Simulation summary

formula & symmetry & theory & calculated energy difference ΔE (absorption onset minus band gap) [eV] & lowest photon energy with direct absorption coefficient α_dir ≥ 10 μm⁻¹ [eV] & direct-transition absorption coefficient α(589 nm) [per μm] & limiting efficiency of a 0.5-micrometre-thick solar cell based on the direct absorption spectrum [%] \\
\hline
ordered BaAs0.5P0.5 & Cm & r²SCAN+rVV10 shifted to the HSE06 gap & 0.28 & 1.40 & 17 & 9.4 \\